DFT results

With r²SCAN+rVV10, we obtain for ThAu2Si2 (I4/mmm) a unit cell volume (Z = 2) of 189.6 Å³.

Calculations on In2PSb (Cm) with DFT-HSE06 yield a unit cell volume of 480.3 Å³ and a number of atoms in the cell of 16.

With DFT-r2SCAN, we obtain for SrNi2Sb2 (I4/mmm) a cell volume of 212.7 Å³, a number of atoms in the cell of 10 and a volume per atom of 21.27 Å³.

With PET-OMAD-S (machine-learned potential), we obtain for K2SbNbO6 (P4/mmm) a unit cell volume (Z = 1) of 126.6 Å³.

With DFT-PBEsol, we obtain for GaB2P3 (P3m1) a volume of the unit cell (Z = 1) of 84.81 Å³ and a volume per atom of 14.13 Å³.

Calculations on rutile IrO2 with optB88-vdW yield a unit-cell volume (6 atoms) of 65.18 Å³.

Calculations on Ga2AlP3 (Imm2) with DFT (LDA) yield a cell volume of 237.8 Å³ and a number of formula units Z of 2.

Calculations on hexagonal BN with DFT (LDA) yield a unit cell volume of 34.94 Å³, a number of atoms in the cell of 4 and a volume per atom of 8.735 Å³.

With PBE+U, we obtain for PbVB3O7 (Cmme) a unit-cell volume of 464.6 Å³ and a number of formula units Z of 4.

Calculations on AuIn3P2Te2 (P-4m2) with DFT (LDA) yield a cell volume of 227.6 Å³, a number of formula units Z of 1 and a volume per atom of 28.45 Å³.

Calculations on Na2MgC4 (P-4m2) with DFT-r2SCAN yield a cell volume (7 atoms) of 145.7 Å³.

Calculations on Hf4Ni3Cu (Pm) with PET-OMat-S (machine-learned potential) yield a unit cell volume of 131.4 Å³ and a number of formula units Z of 1.

Calculations on SiGe7 (R3) with DFT-HSE06 yield a unit-cell volume (hexagonal axes) of 495.6 Å³ and a number of formula units Z of 3.

Calculations on PdNiF6 (R-3) with PBE0 yield a unit-cell volume (hexagonal axes, 24 atoms) of 292.6 Å³.

Calculations on Hg2WO4 (C2/c) with r²SCAN+rVV10 yield a unit cell volume (Z = 4) of 451.6 Å³.

Calculations on AgCdGaSe3 (Cm) with r²SCAN+rVV10 yield a volume of the unit cell of 309.8 Å³ and a number of formula units Z of 2.

With DFT-HSE06, we obtain for SrN6 (Fddd) a unit cell volume (Z = 8) of 852.8 Å³.

With DFT-PBEsol, we obtain for SnGe3O8 (P2) a unit-cell volume (12 atoms) of 118.8 Å³ and a volume per atom of 9.899 Å³.

Calculations on Mg3NiPd2In3 (P-62m) with DFT-r2SCAN yield a conventional cell volume (Z = 1) of 162.0 Å³ and a volume per atom of 18.00 Å³.

Calculations on TaTiSi (P-62m) with HISS yield a unit cell volume of 138.6 Å³ and a number of formula units Z of 3.

Calculations on Ru4Cu3NiP4 (P-43m) with HSEsol yield a cell volume V of 153.6 Å³, a number of formula units Z of 1 and a volume per atom of 12.80 Å³.

Calculations on ScTa3N6 (C2/m) with DFT-r2SCAN yield a cell volume V (Z = 4) of 540.4 Å³.

With DFT-r2SCAN, we obtain for Lu3Si (Pm-3m) a conventional cell volume of 90.66 Å³ and a number of atoms in the cell of 4.

With r²SCAN+U+rVV10, we obtain for Mn(O2)(SO4)·7H2O (P-1) a cell volume of 500.5 Å³ and a number of atoms in the cell of 58.